With HSE, we obtain for the K$_3$AsS$_4$(001) surface (space group Pnma) (outermost layer a half layer of S, subsurface 2 K, KS, 2 S, As, As, 2 S, KS, 2 K and 2 S, from the bulk band edges) a surface ionization potential of 5.18 eV.
Calculations on the AgNbO$_7$Se$_2$(100) surface (space group Cmcm) (outermost layer Se, subsurface O, from the bulk band edges) with HSE yield a surface ionization potential of 5.83 eV.
Calculations on the VKP$_2$S$_7$(021) surface (space group C2) (outermost layer S, subsurface S and P, from the bulk band edges) with HSE yield a surface ionization potential of 6.37 eV.
Calculations on the (01$\bar{1}$2) surface plane of scandium indium oxide (ScInO$_3$) (space group R$\bar{3}$) with r²SCAN yield a surface ionization potential of 5.93 eV.
With r²SCAN+rVV10, we obtain for trigonal InNiRbCl6(11-20) surface (space group P312) (9.5-Å-thick slab) a surface ionization potential of 6.99 eV.
With HSE, we obtain for the low-BaSi$_2$O$_5$(110) surface (outermost layer O, subsurface O and SiO, from the bulk band edges) a surface ionization potential of 8.47 eV.
With LDA, we obtain for the (110) surface plane of rubidium mercury oxide (Rb$_2$HgO$_2$) (space group I4/mmm) (5.8 Å film) a surface ionization potential of 4.06 eV.
Calculations on the (110) surface of CdBeTe2 (space group I-42d) (ending in Te over CdBe, from the bulk band edges) with HSE yield a surface ionization potential of 5.69 eV.
With r²SCAN, we obtain for the MgCN$_2$(11$\bar{2}$0) surface (space group P6$_3$/mmc) (6.5 Å film) a surface ionization potential of 5.67 eV.
Calculations on the HgAg$_2$GeSe$_4$(100) surface (space group I$\bar{4}$2m) (11.8 Å film) with HISS+SOC yield a surface ionization potential of 6.76 eV.
Calculations on the beta-TeO$_2$(100) surface with r²SCAN+rVV10 yield a surface ionization potential of 6.08 eV.
With HSE, we obtain for the CdCuAgSiS$_4$(112) surface (space group I$\bar{4}$) (outermost layer S, subsurface 2 S, from the bulk band edges) a surface ionization potential of 6.54 eV.